1. RuTlBr6 (space group C2/m): DFT-HSE06 calculated bandgap in the monolayer limit 1.47 eV
2. VTiLaO6 (space group P3): DFT-r2SCAN EFG tensor eigenvalue Vzz for La -7.50 ×10²¹ V/m², EFG asymmetry (La) 0.00, size of the La NMR quadrupolar coupling CQ 37.3 MHz, maximum lanthanum nuclear quadrupole resonance (NQR) frequency 8.00 MHz, EFG tensor eigenvalue Vzz for Ti 2.44 ×10²¹ V/m², EFG asymmetry (Ti) 0.00